Computed values

trigonal K₂PbCl₆ (P-3m1, trigonal)
functional: mBEEF
formation energy: -1.5 eV atom⁻¹

TiBr4 (Pa-3)
functional: rVV10
formation energy: -1.2 eV atom⁻¹
measured: formation enthalpy = -618 kJ/mol, or -1.28 eV/atom (298.15 K)

tetragonal Cd₂GeO₄ (I4/mmm, tetragonal)
functional: vdW-DF-C09
formation energy: -1.3 eV atom⁻¹

BaMgPt2Zn (I-4m2)
functional: r2SCAN meta-GGA
formation energy: -0.8 eV atom⁻¹

trigonal Ti₃C₂ (P-3m1, trigonal)
functional: r2SCAN meta-GGA
formation energy: -0.9 eV atom⁻¹

tetragonal SrZn₂Si₂ (I4/mmm, tetragonal)
functional: r2SCAN meta-GGA
formation energy: -0.4 eV atom⁻¹

rhombohedral LaAlO3 (R-3c)
functional: r²SCAN+rVV10
formation energy: -3.7 eV atom⁻¹
measured: formation enthalpy = -1801.6 kJ/mol (perovskite, 298 K)

trigonal Nb₅MoCN₅ (P3m1, trigonal)
functional: HSE06 hybrid DFT
remark: doubtful: it includes the strain energy of another functional's geometry
formation energy: -1.0 eV atom⁻¹

Hf8C4N3 (C2/m)
functional: r2SCAN meta-GGA
formation energy: -1.4 eV atom⁻¹

Na4Fe2(PO4)3 (R-3c)
functional: r²SCAN+U
formation energy: -2.4 eV atom⁻¹

tetragonal SrTiPt₂Al (I-4m2, tetragonal)
functional: r2SCAN meta-GGA
formation energy: -1.0 eV atom⁻¹

Ga4AlAs2P3 (Imm2)
functional: PET-OMat-S (machine-learned potential)
formation energy: -0.4 eV atom⁻¹

trigonal LaMgRh₂Si₂ (P-3m1, trigonal)
functional: r2SCAN meta-GGA
formation energy: -0.9 eV atom⁻¹

orthorhombic BaCaSb₂Te₅ (Cmcm, orthorhombic), spin-restricted
functional: r2SCAN meta-GGA
formation energy: -0.9 eV atom⁻¹

orthorhombic Hf₃Ru (Immm, orthorhombic)
functional: DFT-LDA
remark: doubtful: it includes the strain energy of another functional's geometry
formation energy: -0.3 eV atom⁻¹

rhombohedral MgSb₂SiTe₆ (R-3m, rhombohedral)
functional: r²SCAN+rVV10
formation energy: -0.2 eV atom⁻¹

tetragonal ordered Hf₀.₅Zr₀.₅TiCrRu (P-4m2, tetragonal)
functional: DFT (PBEsol)
formation energy: -0.2 eV atom⁻¹

tetragonal HfSnO₄ (I4₁/amd, tetragonal)
functional: r2SCAN meta-GGA
formation energy: -2.6 eV atom⁻¹

monoclinic Ag₅Al₆ (Cm, monoclinic)
functional: r2SCAN meta-GGA
formation energy: 0.0 eV atom⁻¹

Nb3Te (Pm-3n)
functional: DFT-LDA
formation energy: -0.2 eV atom⁻¹

tetragonal Sr₂CaTi₃O₉ (P4/mmm, tetragonal)
functional: r2SCAN meta-GGA
formation energy: -3.4 eV atom⁻¹

TlAgGeBr4 (P21/m)
functional: r²SCAN+rVV10
formation energy: -0.6 eV atom⁻¹

triclinic RbMnI₃ (P-1, triclinic)
functional: r²SCAN+U+rVV10
formation energy: -1.2 eV atom⁻¹

cubic YAu₃O₃ (I4₁32, cubic)
functional: r2SCAN meta-GGA
formation energy: -1.2 eV atom⁻¹

rhombohedral CaSiF₆ (R-3, rhombohedral)
functional: r2SCAN meta-GGA
formation energy: -3.8 eV atom⁻¹
measured: CaSiF6 (tetragonal): formation enthalpy = -2824 kJ/mol (298.15 K)

hexagonal Ni₂SbSe₂ (P6₃/mmc, hexagonal)
functional: r²SCAN+rVV10
formation energy: -0.3 eV atom⁻¹

rhombohedral V₂SbS (R3m, rhombohedral)
functional: DFT (PBEsol)
formation energy: -0.4 eV atom⁻¹

tetragonal Yb₅Au₃ (I4/mcm, tetragonal)
functional: r2SCAN meta-GGA
formation energy: -0.8 eV atom⁻¹

monoclinic Na₂CeNpTe₄ (P2/m, monoclinic)
functional: r²SCAN+rVV10
formation energy: -1.5 eV atom⁻¹

triclinic GdAg₁₄Cd₆GaSn₆Te₁₄Se₁₄ (P1, triclinic)
functional: r²SCAN+rVV10
formation energy: -0.3 eV atom⁻¹

orthorhombic BaTiS₃ (Pnma, orthorhombic)
functional: r2SCAN meta-GGA
formation energy: -1.9 eV atom⁻¹

Fe5Ni7 (C2/m)
functional: DFT (PBEsol)
formation energy: 0.0 eV atom⁻¹